rhombohedral Ca4AuAg2In in R-3m, Y_Ca center (14-fold site), 1-in-16 replacement by DFT-r2SCAN => lattice constant a 5.233 Å, lattice constant c 25.57 Å, mean distance from the doped site to its 14 nearest neighbours 3.362 Å, change in volume per atom -0.215 %
cubic Ti4Nb4Mo4CoCu3 in P-43m by optB88-vdW (remark: doubtful: the smearing may have much effect on the result) => net magnetic moment 0.04 μB/atom